DFT results

Within r2SCAN, Y2AcS4 (Cmcm) is found to have a formation energy from the elements of -2.44 eV/atom.

TmPdAl (Pnma) was studied in anisotropic Eliashberg theory in r2SCAN, where its Tc (anisotropic Eliashberg, r2SCAN, any SOC correction included) equals 0.0 K.

Within r2SCAN, SrAu2SnGe (P4/nmm) is found to have a K0 of 75 GPa.

Within r2SCAN, Ba2SnGe (P21/m) is found to have a Vzz(Sn) of -20.7 ×10²¹ V/m², a quadrupole asymmetry parameter for tin of 0.74, a Vzz(Ge) of -11.4 ×10²¹ V/m², a quadrupole asymmetry parameter for germanium of 0.63, a magnitude of e²qQ/h at the Ge site of 54.0 MHz and a highest-frequency Ge NQR line of 8.71 MHz.